Computed values

Crystal; Symmetry; System; Method; Calculated band gap [eV]
PdAuAg₆; P4/mmm; -2% [001] uniaxial strain; r²SCAN; 0.00